Within r2SCAN, tetragonal Nb2 Ta1 Zn1 (space group P4/mmm) (remark: metallic, and in good metals electrons carry most of the heat) is found to have a bulk over shear modulus of 3.32, a longitudinal sound speed of 4.74 km/s, a transverse sound speed of 2.20 km/s, a mean sound speed of 2.47 km/s, a Debye temperature of 286 K and a minimum lattice thermal conductivity of 0.77 W/(m K).
Mg2Pt2Zn (space group Immm) was studied in r2SCAN (remark: metallic, and in good metals electrons carry most of the heat), where its bulk over shear modulus equals 2.53, its longitudinal sound speed equals 4.22 km/s, its transverse sound speed equals 2.15 km/s, its mean sound speed equals 2.40 km/s, its Debye temperature equals 278 K and its minimum lattice thermal conductivity equals 0.72 W/(m K).
Within r2SCAN, tetragonal Mo1 Nb2 Rh1 (space group P4/mmm) (remark: metallic, and in good metals electrons carry most of the heat) is found to have a bulk over shear modulus of 3.06, a longitudinal sound speed of 5.77 km/s, a transverse sound speed of 2.75 km/s, a mean sound speed of 3.10 km/s, a Debye temperature of 364 K and a minimum lattice thermal conductivity of 0.98 W/(m K).
Within r2SCAN, monoclinic In1 O6 Re1 Sr2 (space group P2₁/c) is found to have a bulk over shear modulus of 2.38, a longitudinal sound speed of 5.93 km/s, a transverse sound speed of 3.08 km/s, a mean sound speed of 3.44 km/s, a Debye temperature of 434 K and a minimum lattice thermal conductivity of 1.2 W/(m K).